Calculated properties

| compound | symmetry | method | remark | calculated band gap [eV] |
|---|---|---|---|---|
| orthorhombic C7H9N | Fdd2 | HSE06 hybrid DFT | - | 5.24 |
| monoclinic CsCuTe3 | C2/c | HSE06 hybrid DFT | - | 0.48 |
| Ag2SiO5 | P1 | r2SCAN meta-GGA | - | 0.00 |
| cubic FeRhCoSi | F-43m | r2SCAN+SOC | - | 0.00 |
| orthorhombic ordered Mg0.75Zn0.25O | Pmn21 | HSE06 hybrid DFT | - | 4.52 |
| tetragonal BaZn2P2 | I4/mmm | rSCAN | doubtful: the gap is so narrow that the bands may be crossed or inverted | 0.09 |
| trigonal Nb5VCN5 | P3m1 | r2SCAN+rVV10 | - | 0.00 |
| FeCoNi6 | P4/mmm | WC | - | 0.00 |